First-principles data

| Compound | Symmetry | Case | Theory | Result |
|---|---|---|---|---|
| Au2Cl3 | Fdd2, no. 43 | - | r²SCAN+rVV10 | effective mass of electrons along the crystallographic a axis 4.7 mₑ; effective mass of electrons along the crystallographic b axis 5.6 mₑ; electron m* (∥ c) 8.0 mₑ |
| DyAgTe2 | P-421m, no. 113 | - | r²SCAN+rVV10 | Ag-projected mean phonon frequency 68 cm-1; Dy-projected mean phonon frequency 93 cm-1; Te-projected mean phonon frequency 106 cm-1 |
| Ni7Ge3 | C2/m | - | DFT-r2SCAN | mean formation energy of a set of vacancies 0.54 eV |
| B4O5S | P1, no. 1 | - | DFT-HSE06 | calculated min. direct gap 5.70 eV |
| SnAu2F8 | P-1, no. 2 | 2D form, 2-layer | HSE06+D3(BJ) | calculated min. direct gap 3.248 eV |
| AgCd2GaS4 | I-42m, no. 121 | Ga-site Ni (NiGa) | DFT-HSE06 | acceptor ionization energy (−/0) 0.68 eV; transition level ε(−/0) measured down from the CBM 1.42 eV |
| Na2PbInCl5 | Cmc21 | - | r²SCAN+rVV10 | Cl 3p orbital occupancy per atom 5.6; occupied Cl 3p band center relative to the valence band maximum -2.41 eV |
| Y6GeSi2Te3 | C2/m | - | r²SCAN+rVV10 | ε″ (interband, 3 eV) 8.8; ε″ (interband, 5 eV) 11 |
| FePd2Ag | P4/mmm, no. 123 | - | DFT-PBEsol | formation enthalpy -0.05 eV/atom |
| cubic NaF(100) on cubic K2PtCl6(100) | - | - | r²SCAN+rVV10 with HSE06 band edges | band offset VBM(NaF) − VBM(K2PtCl6) -2.32 eV; band offset CBM(NaF) − CBM(K2PtCl6) 3.59 eV |
| ZnS | P3m1 | - | DFT-r2SCAN | C11 130 GPa; C12 59.4 GPa; C13 45.1 GPa; C33 147 GPa; C44 30.6 GPa; C14 3.9 GPa |
| Zr3CdO | Cmcm | - | DFT-r2SCAN | mass density 7.34 g/cm3; E_compound − E_competing phases 26 meV per atom; density of states at the Fermi level 0.55 per eV per atom |